Computed values

PuTcB2 (space group Pnma, orthorhombic); DFT (r2SCAN); cell volume V (Z = 4) 202.4 Å³; volume per atom 12.65 Å³
Cs4Na2Gd2H3F9 (space group Pm-3m, cubic); DFT (r2SCAN); cell volume V (Z = 2) 761.6 Å³; volume per atom 19.04 Å³
Sn4CGe3 (space group P-4m2, tetragonal); GFN1-xTB (tight binding); cell volume V 189.3 Å³; number of formula units Z 1
VTe2 (vanadium ditelluride) (space group R3m, rhombohedral); BEEF-vdW; cell volume V (hexagonal axes) 246.2 Å³; number of atoms in the cell 9
Cu2TiTe3 (space group C2/m, monoclinic); rev-vdW-DF2; cell volume V (Z = 4) 557.3 Å³
Ti (space group Fmmm); DFT (r2SCAN); cell volume V (4 atoms) 70.52 Å³
thortveitite-type cadmium pyrovanadate; DFT (r2SCAN); cell volume V 309.3 Å³; number of formula units Z 2
Ag5Cu (space group P-3m1, trigonal); PET-MAD-S 1.6 (machine-learned potential); cell volume V (6 atoms) 98.98 Å³
ScWTc2 (space group Fm-3m); DFT (r2SCAN); cell volume V 249.8 Å³; number of formula units Z 4
CaSc2I6 (space group P312, trigonal); r2SCAN+rVV10; cell volume V 328.5 Å³; number of formula units Z 1
LiCo2Si (space group Fm-3m, cubic); SevenNet-0 (machine-learned potential); cell volume V (16 atoms) 164.4 Å³
W2MoSi (space group Ama2); PET-MAD-S 1.6 (machine-learned potential); cell volume V 236.4 Å³; number of formula units Z 4
Mn5Si3O12 (space group Ia-3d, cubic); DFT (r2SCAN); cell volume V 1651 Å³; number of formula units Z 8
Al3PAs2 (space group Imm2, orthorhombic); GFN1-xTB (tight binding); cell volume V (Z = 2) 258.1 Å³
Ba2CdAs2 (space group Ibam); DFT (r2SCAN); cell volume V 658.1 Å³; number of atoms in the cell 20
MnNi3N (space group Pm-3m); DFT (r2SCAN); cell volume V 53.10 Å³; number of atoms in the cell 5